monoclinic Ag2 Mg1 Mn1 O4 (P2/m, No. 10) by r2SCAN+U => elastic constant (C11) 222 GPa, elastic constant (C12) 61.9 GPa, elastic constant (C13) 81.8 GPa, elastic constant (C22) 242 GPa, elastic constant (C23) 81.6 GPa, elastic constant (C33) 429 GPa